Simulation summary

Compound & Space group & Theory & Formation energy [eV per atom] & measured \\
\hline
orthorhombic Ba$_6$Ag$_5$ & Immm, #71 & DFT-r2SCAN & -0.20 & - \\
monoclinic CuSeO$_3$ & P2$_1$/c, #14 & r2SCAN+U & -0.88 & CuSeO3 (phase not stated): formation enthalpy = -386.9 kJ/mol (single crystal, 298.15 K, solution calorimetry) \\
Li2ZnCoF6 & R3 & r2SCAN+U & -2.75 & - \\
orthorhombic Al$_5$PBi$_2$Sb$_2$ & Imm2, #44 & DFT-r2SCAN & -0.20 & - \\